Simulation summary

crystal, space group, method, ρλ product along the least favorable axis [×10⁻¹⁶ Ω m²]
Ba3Ga5, P63/mmc, r2SCAN meta-GGA, 43.0
Mg₄PdZn, I422, r2SCAN meta-GGA, 12.9
YPdAg₂, I4/mmm, r2SCAN meta-GGA, 21.5
Y3Zr7Ir4, C2/m, r2SCAN meta-GGA, 35.6